Computed values

Bi2GeI2 (space group #166); optB86b-vdW; net moment 0.00 μB per formula unit